Simulation summary

Compound, Symmetry, Theory, Total magnetic moment per atom [Bohr magnetons per atom]
GdGe26Si26P, R3m, DFT-r2SCAN, 0.00
Re2GeSi, P-6m2, DFT-r2SCAN, 0.00
Zr5Ge3, P63/mcm, r2SCAN+D3, 0.00
Ti4Pd3Zn2, P-3m1, DFT-r2SCAN, 0.19